First-principles data

With r2SCAN+U, we obtain for MnO$_6$Pb$_2$Te (space group No. 225) a V$_{zz}$(Pb) of -0.14 ×10²¹ V/m², a η of the EFG at Pb of 0.00, a V$_{zz}$(Mn) of -0.051 ×10²¹ V/m², a η of the EFG at Mn of 0.00, an abs(C$_Q$) for Mn of 0.411 MHz and a highest NQR transition frequency for Mn of 0.123 MHz.
Calculations on Cl$_8$Li$_2$PbPu (space group No. 2) with r2SCAN+U yield a V$_{zz}$(Li) of 0.082 ×10²¹ V/m², a η of the EFG at Li of 0.24, an abs(C$_Q$) for Li of 0.079 MHz, a highest NQR transition frequency for Li of 0.040 MHz, a V$_{zz}$(Pb) of -20.4 ×10²¹ V/m² and a η of the EFG at Pb of 0.89.
Calculations on In$_3$O$_8$P$_2$ (space group No. 220) with DFT (r2SCAN) yield a V$_{zz}$(In) of -26.1 ×10²¹ V/m², a η of the EFG at In of 0.53, an abs(C$_Q$) for In of 488 MHz, a highest NQR transition frequency for In of 79.4 MHz, a V$_{zz}$(P) of 1.03 ×10²¹ V/m² and a η of the EFG at P of 0.00.
With DFT (r2SCAN), we obtain for NaTlCeF6 (space group P-31c) a V$_{zz}$(Na) of 0.30 ×10²¹ V/m², a η of the EFG at Na of 0.00, an abs(C$_Q$) for Na of 0.762 MHz, a highest NQR transition frequency for Na of 0.381 MHz, a V$_{zz}$(Tl) of -0.54 ×10²¹ V/m² and a η of the EFG at Tl of 0.00.
With r2SCAN+rVV10, we obtain for BaRhSrZn (space group No. 160) a V$_{zz}$(Ba) of -6.53 ×10²¹ V/m², a η of the EFG at Ba of 0.00, an abs(C$_Q$) for Ba of 37.2 MHz, a highest NQR transition frequency for Ba of 18.6 MHz, a V$_{zz}$(Sr) of -1.30 ×10²¹ V/m² and a η of the EFG at Sr of 0.00.
Calculations on CsLa2CuSe4 (space group Cmcm) with r2SCAN+rVV10 yield a V$_{zz}$(Cs) of -3.85 ×10²¹ V/m², a η of the EFG at Cs of 0.46, an abs(C$_Q$) for Cs of 0.319 MHz, a highest NQR transition frequency for Cs of 0.067 MHz, a V$_{zz}$(La) of 1.28 ×10²¹ V/m² and a η of the EFG at La of 0.11.
Calculations on Al$_3$Rh$_4$Zr (space group No. 166) with DFT (r2SCAN) yield a V$_{zz}$(Zr) of -1.23 ×10²¹ V/m², a η of the EFG at Zr of 0.00, an abs(C$_Q$) for Zr of 5.25 MHz and a highest NQR transition frequency for Zr of 1.58 MHz.
Calculations on Cl$_8$KPbPu$_2$ (space group No. 10) with r2SCAN+U yield a V$_{zz}$(K) of 0.50 ×10²¹ V/m², a η of the EFG at K of 0.99, an abs(C$_Q$) for K of 0.722 MHz, a highest NQR transition frequency for K of 0.416 MHz, a V$_{zz}$(Pb) of 13.3 ×10²¹ V/m² and a η of the EFG at Pb of 0.03.